With r2SCAN, we obtain for Pd5BiSe (space group P4/mmm) a second-order elastic constant C11 of 166 GPa, a second-order elastic constant C12 of 113 GPa, a second-order elastic constant C13 of 117 GPa, a second-order elastic constant C33 of 170 GPa, a second-order elastic constant C44 of 31.1 GPa and a second-order elastic constant C66 of 11.8 GPa.
Calculations on CuMnV4O12 (space group C2, monoclinic) with r2SCAN+U yield a second-order elastic constant C46 of -5.4 GPa.